Simulation summary

Within r2SCAN+rVV10, diamond-cubic germanium is found to have a conventional cell volume of 180.6 Å³ and a number of atoms in the cell of 8.
Within HSE06 hybrid DFT, In5SbAs4 in I-4 is found to have a conventional cell volume of 594.2 Å³ and a number of atoms in the cell of 20.